formula & symmetry & case & theory & remark & result \\
\hline
La7PdCl12 & P-1, No. 2 & - & r2SCAN+rVV10 & - & electron density of states mass 2.5 m_e; effective density of conduction states at 300 K 1e+20 per cm³; distance to the next conduction band of its spin 0.00 eV; distance to the conduction bottom of the other spin 0.08 eV; hole mass 2.2 m_e; hole density of states mass 2.4 m_e \\
Tl2PtCl6 & Fm-3m, No. 225 & - & r2SCAN with spin–orbit coupling & - & undoped Seebeck coefficient with scattering by density of states (900 K) -825 μV/K \\
Pb2Bi2S5 & Pnma & - & r2SCAN+rVV10 & - & shear modulus 15 GPa; Young's modulus 40 GPa \\
Sr6CuAu2 & Pnnm, No. 58 & - & r2SCAN meta-GGA & - & volume 41.4 Å³ per atom \\
La3CmO7 & Cmcm, No. 63 & - & r2SCAN meta-GGA & - & effective density of valence states at 300 K 3.1e+19 per cm³; distance to the next valence band of its spin 0.70 eV; distance to the valence top of the other spin 0.77 eV \\
Ni3Ga7 & Im-3m, No. 229 & - & r2SCAN meta-GGA & - & highest phonon frequency 303 cm-1; mean phonon frequency 158 cm-1; Debye temperature of the mean phonon frequency 304 K; widest phonon gap 0 cm-1; zero point energy 29.4 meV/atom; isochoric specific heat at 298 K 0.355 J/(g K) \\
TaPt5 & C2/m, No. 12 & - & r2SCAN meta-GGA & - & nearest neighbours (Ta–Pt) 2.73 Å; nearest neighbours (Pt–Pt) 2.75 Å \\
Ca2CuBe2P3 & P63/mmc, No. 194 & - & r2SCAN meta-GGA & - & plasma frequency 0.47 eV; rms Fermi velocity 1.95 ×10⁵ m/s; resistivity times mean free path 489 ×10⁻¹⁶ Ω m²; lowest plasma frequency 0.22 eV; highest plasma frequency 0.55 eV; resistivity times mean free path along best axis 365 ×10⁻¹⁶ Ω m² \\
Rb3Mo2N5 & R-3c, No. 167 & - & HSE06 hybrid DFT & - & calculated least direct gap 2.00 eV; density 4.23 g/cm³ \\
C14H16AlNS2 & P-1, No. 2 & - & r2SCAN+rVV10 & - & hole mass (at 2° from a) 3.2 m_e; hole mass (at 2° from the normal to the ab plane) 10 m_e; hole mass (normal to the ac plane) 47 m_e \\
Ba2Ge & Pnma & at 600 K & r2SCAN meta-GGA & - & lattice thermal conductivity 0.47 W/(m K); isotopically pure lattice thermal conductivity 0.47 W/(m K); lattice thermal conductivity in 100 nm grains 0.42 W/(m K); lattice thermal diffusivity 0.44 mm²/s; isochoric heat capacity 1.06 MJ/(m³ K); heat capacity weighted anharmonic linewidth percent of frequency 7.4 \\
amorphous PTeSe (atomic ratio P:Te:Se = 10:64:26) & - & - & r2SCAN+rVV10 & a learned potential made the glass; this method failed its lab check; its conductivities tend to be low & Allen-Feldman thermal conductivity at 300 K 0.135 W/(m K); thermal diffusivity at 300 K 0.115 mm²/s \\
SmPS4 & I41/acd & at 300 K & r2SCAN meta-GGA & - & median free path (heat carriers) 74 nm; median speed (heat carriers) 2.4 km/s; median lifetime (heat carriers) 26 ps \\
C6H10Cl2N4 & P21/c, No. 14 & - & HSE06 hybrid DFT & - & calculated least direct gap 1.77 eV; calculated band gap with spin-orbit coupling 1.77 eV \\
Mg8Al & I4/mmm, No. 139 & - & r2SCAN meta-GGA & - & elastic constant (C11) 79.3 GPa; elastic constant (C12) 20.3 GPa; elastic constant (C13) 28.6 GPa; elastic constant (C33) 70.5 GPa; elastic constant (C44) 30.0 GPa; elastic constant (C66) 18.4 GPa \\
In3AlAs4 & P-43m, No. 215 & (1 1 0)-oriented surface & r2SCAN+rVV10 & - & surface energy 0.75 J/m² \\
Y2Rh3Zn & R-3m, No. 166 & - & r2SCAN meta-GGA & - & phonon-limited resistivity at 300 K 30.5 μΩ cm \\
In5GaP4Sb2 & Cm & -0.8% biaxial strain in the (001) plane & PET-OMat-S (machine-learned potential) & - & energy relative to the unstrained cell 0.937 meV/atom; mean in-plane stress, positive in tension -0.681 GPa \\
amorphous Ga2O3 & - & substitutional Al on the Ga site (Al_Ga), averaged over sites, Fermi level at the valence band maximum, referenced to fcc Al and alpha-Ga & r2SCAN meta-GGA & the same calculation in HSE06 failed its lab check; a learned potential made the glass & formation energy (charge +1) -2.88 eV; formation energy (charge 0) -2.93 eV \\
Zr2Ir3Al & P63/mmc & - & r2SCAN meta-GGA & - & nearest neighbours (Ir–Al) 2.52 Å; nearest neighbours (Zr–Ir) 2.87 Å \\
Cu2CdO4 & P2/c, No. 13 & - & r2SCAN+rVV10 & - & volume 12.0 Å³ per atom \\
chalcopyrite CdSnAs2 & I-42d & interstitial H, in the growth that favours it most & r2SCAN+rVV10 with HSE06 band edges & - & formation energy with Fermi level at valence band top (charge +1) 1.04 eV; formation energy with Fermi level at valence band top (charge 0) 1.31 eV \\
PbLaInCl6 & P-31c, No. 163 & - & r2SCAN+rVV10 & - & electron density of states mass 14 m_e; effective density of conduction states at 300 K 1.3e+21 per cm³; distance to the next conduction band 0.00 eV; hole mass 2.3 m_e; hole density of states mass 2.9 m_e; effective density of valence states at 300 K 1.2e+20 per cm³ \\
Hf2AlSn & P21/m, No. 11 & - & r2SCAN meta-GGA & - & field gradient Vzz (Al) -1.31 ×10²¹ V/m²; field gradient's asymmetry (Al) 0.23; quadrupole coupling size (Al) 4.64 MHz; highest NQR line (Al) 1.38 MHz; field gradient Vzz (Sn) -2.12 ×10²¹ V/m²; field gradient's asymmetry (Sn) 0.03 \\